Calculated properties

crystal & space group & method & result \\
\hline
Ca6Sb2PS & P21/c & r2SCAN+rVV10 & mean Bader charge (Ca) 1.39 e; mean Bader charge (Sb) -2.23 e; mean Bader charge (P) -2.20 e; mean Bader charge (S) -1.69 e \\
Ag$_2$CaGe$_2$ & I4/mmm & r²SCAN & mean Bader charge (Ca) 1.44 e; mean Bader charge (Ag) -0.24 e; mean Bader charge (Ge) -0.48 e \\